| crystal | symmetry | system | method | remark | result |
|---|---|---|---|---|---|
| rhombohedral BiFeO3 | R3c | - | r2SCAN+U | - | phonon contribution to the Helmholtz free energy (T = 50 K) 55 meV atom⁻¹; phonon contribution to the Helmholtz free energy (T = 100 K) 52 meV atom⁻¹; phonon contribution to the Helmholtz free energy (T = 200 K) 40 meV atom⁻¹; phonon contribution to the Helmholtz free energy (T = 298 K) 20 meV atom⁻¹; phonon contribution to the Helmholtz free energy (T = 600 K) -81 meV atom⁻¹; phonon contribution to the Helmholtz free energy (T = 1000 K) -271 meV atom⁻¹ |
| tetragonal Cd1 Mg2 Se5 Zn2 | I-4m2 | - | HSE06 | - | calculated Eg 2.64 eV |
| Sr2NiCu3Sn4 | P-4m2 | - | r2SCAN | - | 4d-projected local density of states at the Fermi level per eV per strontium atom 0.44; 3d-projected local density of states at the Fermi level per eV per nickel atom 0.71; 3d-projected local density of states at the Fermi level per eV per copper atom 0.11; 5s-projected local density of states at the Fermi level per eV per tin atom 0.064; 5p-projected local density of states at the Fermi level per eV per tin atom 0.47 |
| rhombohedral Sn2 Te3 | R-3m | neutral B_i, tin-rich, 35 atoms/cell | LDA | doubtful: it includes the strain energy of another functional's geometry | E_form 1.37 eV |
| C2/c Cs2PaF7(001) on Fd-3m C(100) | - | - | r2SCAN+rVV10 with HSE06 band edges | - | valence band step from C to Cs2PaF7 -3.34 eV; conduction band step from C to Cs2PaF7 -2.80 eV |
| orthorhombic Ba1 La1 Ni1 O4 | Cmcm | - | r2SCAN-L | - | calculated Eg 0.00 eV |
| tetragonal O4 V1 Zr1 | I4_1/a | (101) slab, terminated by ZrO over O, from the bulk band edges | HSE06 | - | surface ionization potential (IP) 4.89 eV |
| MgP2O6 | C2/c | electrons | HSE06+SOC | - | absolute Seebeck coefficient S(T = 600 K) at doping level N = 1e+18 cm⁻³ -495 uV/K; absolute Seebeck coefficient S(T = 600 K) at doping level N = 1e+19 cm⁻³ -300 uV/K; absolute Seebeck coefficient S(T = 600 K) at doping level N = 1e+20 cm⁻³ -125 uV/K |